First-principles data

compound & functional & breakdown voltage (BV) [V] & critical field Ec [MV/cm] & log10 of the tunneling current density at breakdown [A/cm²] & drift velocity of electrons at breakdown [10⁷ cm/s] & hole-initiated impact ionisation threshold (Eth,h) [eV] \\
\hline
2H-GaN layer (10 µm, 1e16 cm⁻³ doping) & VASP (PBE) & 1000 & 1.97 & -1.86 & 1.10 & 3.05 \\